Calculated properties

Within r2SCAN, In$_{2}$Ca$_{3}$O$_{5}$Se in P4/mmm is found to have a volume of 16.3 Å3/atom.